Calculated properties

GeSb4Se7 (#164), ε_[1-100] = +1.5%, uniaxial
functional: SCAN+rVV10
remark: doubtful: the gap is so narrow that the bands may be crossed or inverted
theoretical smallest direct gap: 0.096 eV